Calculations on LaTiN2F (Imm2) with r2SCANh yield a cell volume (Z = 4) of 260.8 Å³.

With PBE, we obtain for cubic Br4In2Mg (#227) a unit-cell volume (56 atoms) of 2107 Å³.